DFT results

Q: What does r²SCAN+U give for MgFeGa₄O₈ in Cm, monoclinic?
A: The Curie Weiss temperature is -25 K.

Task: estimate the r²SCAN+U result for CaMnTi(PO₄)₃ in Cc, monoclinic.
Answer: energy above hull 15 meV/atom and density 3.09 g/cm³

Task: estimate the PBEsol result for V5MnSi2 in P-4m2 (+0.75% uniaxial strain along [001]).
Answer: density of states within about 0.2 eV of the Fermi level 0.698 states/eV per atom, energy relative to the unstrained cell 0.834 meV/atom and uniaxial stress, positive in tension 2.966 GPa

Task: estimate the r²SCAN result for the Ba₂Yb(BO₃)₂Cl(101) surface in P2₁/m, monoclinic (outermost layer Cl, subsurface 2 O).
Answer: computed gap at face 0.68 eV

Task: estimate the r²SCAN result for Co₃Pd₄ in C2/m, monoclinic.
Answer: magnetisation 0.92 T and spin polarisation at Fermi level -66 %

Q: What does PBEsol give for ScYAuAg in F-43m?
A: The density of states within about 0.2 eV of the Fermi level is 0.739 states/eV per atom, the mean Fermi velocity is 3.926 10⁵ m/s, the shear modulus (Hill average) is 25.28 GPa, the Young's modulus (Hill average) is 69.60 GPa, the elastic constant C11 is 125.2 GPa and the elastic constant C12 is 78.38 GPa.

Task: estimate the TASK result for Sr₂MgSe₃ in Immm, orthorhombic.
Answer: onset of strong absorption (10 per μm) 4.668 eV, reflectance at 589 nm 12.81 %, refractive index at 589 nm 2.115, extinction coefficient at 589 nm 0.000, refractive index at 193 nm 2.431 and extinction coefficient at 193 nm 1.034

Q: What does HSE06 give for interstitial V in brannerite-type ZnV2O6 in C2/m (remark: further charges may be stable)?
A: The transition level above valence band (+2/+1) is 3.17 eV and the transition level below conduction band (+2/+1) is 0.64 eV.